Calculated properties

| Compound | Space group | Method | Remark | Result |
|---|---|---|---|---|
| HfSiO₄ (hafnium silicate) | No. 119 | SevenNet-l3i5 (machine-learned potential) | - | unit cell volume (12 atoms) 138.3 Å³ |
| CoGeTe₃ | No. 148 | r2SCAN+rVV10 | - | cell volume V (hexagonal axes, Z = 6) 770.4 Å³; volume per atom 25.68 Å³ |
| SrIr2Zn5 | Immm | DFT (r2SCAN) | - | conventional cell volume (16 atoms) 306.1 Å³ |
| Pd₂TiZr₃ | No. 38 | PET-OMat-S (machine-learned potential) | - | unit-cell volume (12 atoms) 230.5 Å³ |
| MnPd₄Pt | No. 10 | DFT (r2SCAN) | - | unit-cell volume (6 atoms) 89.46 Å³; volume per atom 14.91 Å³ |
| SiZr₆ | No. 69 | DFT (r2SCAN) | - | cell volume V 3662 Å³; number of atoms in the cell 168 |
| Bi2InSbSe6 | Pm | hybrid DFT (HSE06) | - | unit cell volume (Z = 1) 297.3 Å³ |
| Tl₂Ni(SeO₄)₂·6H₂O | No. 14 | r2SCAN+U | - | cell volume V (Z = 2) 703.7 Å³ |
| Sn₂(PO₄)Cl (tin(II) chloride phosphate) | No. 40 | r2SCAN+rVV10 | - | cell volume V (32 atoms) 553.9 Å³ |
| V3NbN4 | P4/mmm | r2SCAN+D3(BJ)-ATM | - | unit cell volume 73.59 Å³; number of formula units Z 1 |
| Ba2HfNbTe6 | P1 | DFT (r2SCAN) | - | cell volume (20 atoms) 697.8 Å³ |
| MnRuRh6 | P4/mmm | DFT (r2SCAN) | - | cell volume 109.7 Å³; number of atoms in the cell 8 |
| Ba₂CdH₆ | No. 139 | DFT (LDA) | - | cell volume 244.7 Å³; number of atoms in the cell 18 |
| NaCl-type cerium arsenide | - | DFT (r2SCAN) | - | volume of the conventional unit cell (Z = 4) 225.8 Å³ |
| foordite tin niobate | - | DFT (r2SCAN) | - | volume of the conventional unit cell 469.4 Å³; number of atoms in the cell 36; volume per atom 13.04 Å³ |
| AgCo₄Ir₃ | No. 8 | DFT (r2SCAN) | - | volume of the unit cell 209.5 Å³; number of formula units Z 2 |
| Al₂GaN₄Sc | No. 25 | mBEEF | - | unit cell volume 92.72 Å³; number of formula units Z 1 |
| RhSb | P63/mmc | HISS | - | conventional cell volume (4 atoms) 74.43 Å³ |
| Ga₄HfNi | No. 63 | DFT (r2SCAN) | - | cell volume 372.7 Å³; number of formula units Z 4 |
| F₅InOSb | No. 12 | SevenNet-0 (machine-learned potential) | - | volume of the conventional unit cell 505.9 Å³; number of formula units Z 4 |
| AsAuBa₂ | No. 166 | DFT (r2SCAN) | - | unit cell volume (hexagonal axes, 12 atoms) 455.0 Å³ |
| MoRu2 | Cmcm | hybrid DFT (HSE06) | - | volume of the unit cell (Z = 4) 167.0 Å³ |
| AgO₆Ti₂Y | No. 31 | DFT-PBEsol | - | unit-cell volume 221.4 Å³; number of formula units Z 2 |
| SnSi3Ge4 | P-43m | DFT-PBE | - | cell volume 190.1 Å³; number of formula units Z 1; volume per atom 23.76 Å³ |
| Rh₆TiV | No. 225 | DFT (r2SCAN) | - | conventional cell volume 437.8 Å³; number of formula units Z 4 |
| Cr₂HfN₄W | No. 156 | DFT (r2SCAN) | doubtful | unit-cell volume (Z = 2) 152.3 Å³ |
| Ir₆NbTi | No. 187 | LAK | - | unit-cell volume 120.2 Å³; number of formula units Z 1 |
| Cu₂NiW | No. 99 | r2SCAN-L | - | unit cell volume (4 atoms) 50.29 Å³ |
| Sr₂FeNbO₆ (strontium iron niobate) | No. 123 | DFT-PBE | not the ground state | volume of the unit cell (Z = 1) 127.7 Å³; volume per atom 12.77 Å³ |
| AsCdTe₃Tl | No. 7 | DFT (r2SCAN) | - | unit cell volume (12 atoms) 402.8 Å³ |
| CoIr₂W | No. 63 | SG4 | - | volume of the unit cell 213.9 Å³; number of atoms in the cell 16; volume per atom 13.37 Å³ |
| calcite-type strontium carbonate | No. 167 | DFT-PBEsol | - | volume of the unit cell (hexagonal axes, 30 atoms) 428.8 Å³ |